DFT results

Zn2GeSiN4 (space group P21), Ge on Si's site, in equilibrium with the phases into which the crystal would decompose by r2SCAN with HSE06 band edges -> formation energy at the VBM for charge state 0 0.16 eV
ZnWO4 (space group P2/c), Cl on O's site, site 4g at 0.24 0.12 0.6, in the growth that favours it most by r2SCAN with HSE06 band edges -> formation energy at the VBM for charge state 0 2.37 eV, formation energy at the VBM for charge state -1 5.95 eV
monoclinic C7H6Cl2N4 (space group #14), O on the Cl site, 4e site (0.39, 0.1, 0.78), in equilibrium with the decomposition products of the host by r2SCAN+rVV10 with HSE06 band edges -> formation energy at the VBM for charge state 0 1.80 eV, formation energy at the VBM for charge state -1 3.76 eV
ZrCoBi (space group F-43m), Co vacancy, in the growth that favours it most by r2SCAN with HSE06 band edges -> formation energy at the VBM for charge state +3 0.29 eV, formation energy at the VBM for charge state +1 -0.14 eV, formation energy at the VBM for charge state 0 1.15 eV
HgCd2O3 (space group R-3m), Li on Cd's site, in equilibrium with the phases into which the crystal would decompose by r2SCAN with HSE06 band edges -> formation energy at the VBM for charge state +1 2.20 eV, formation energy at the VBM for charge state 0 2.06 eV, formation energy at the VBM for charge state -1 2.21 eV
monoclinic ordered MgSnAs1.5P0.5 (space group #5), Al on the Mg site, at the allowed chemical potentials that minimize its formation energy by r2SCAN+rVV10 with HSE06 band edges -> formation energy at the VBM for charge state +1 -0.40 eV, formation energy at the VBM for charge state 0 1.07 eV
orthorhombic tetraindium triselenide (space group #58), N on the Se site, 4g (0.35, 0.1, 0), in the defect's most favourable growth limit by r2SCAN+rVV10 with HSE06 band edges -> formation energy at the VBM for charge state +1 1.28 eV, formation energy at the VBM for charge state -1 2.22 eV
carlfriesite (CaTe3O8), Ca vacancy, at the allowed chemical potentials that minimize its formation energy by r2SCAN with HSE06 band edges (remark: further charges may be stable) -> formation energy at the VBM for charge state +2 2.41 eV, formation energy at the VBM for charge state 0 4.55 eV, formation energy at the VBM for charge state -2 5.76 eV
monoclinic bismuth diselenide (space group #12), Se vacancy, 4i site at (0.42, 0, 0.04), under the growth conditions most favorable for the defect by r2SCAN+rVV10 with HSE06 band edges -> formation energy at the VBM for charge state 0 0.82 eV
cubic Bi3Al5O12 (space group #230), native Bi interstitial, at the allowed chemical potentials that minimize its formation energy by r2SCAN with HSE06 band edges -> formation energy at the VBM for charge state +3 0.34 eV, formation energy at the VBM for charge state +2 3.62 eV, formation energy at the VBM for charge state +1 6.05 eV, formation energy at the VBM for charge state 0 9.15 eV, formation energy at the VBM for charge state -1 11.85 eV
monoclinic RuSbS (space group #14), F on the S site, at the allowed chemical potentials that minimize its formation energy by r2SCAN with HSE06 band edges -> formation energy at the VBM for charge state +1 1.46 eV, formation energy at the VBM for charge state 0 2.08 eV, formation energy at the VBM for charge state -1 2.96 eV
orthorhombic SrSc2S4 (space group #62), Li on the Sr site, at the allowed chemical potentials that minimize its formation energy by r2SCAN with HSE06 band edges (remark: further charges may be stable) -> formation energy at the VBM for charge state +1 1.61 eV, formation energy at the VBM for charge state 0 1.46 eV, formation energy at the VBM for charge state -1 1.56 eV